Computed values

cubic HgLi2Br4 (Fd-3m) by r²SCAN+rVV10 → total magnetic moment per atom 0.00 μB per atom
tetragonal YOF (P4/nmm), (001) surface, ending in half a plane of F over Y, from the bulk band edges by r²SCAN → E_vac − E_CBM 1.61 eV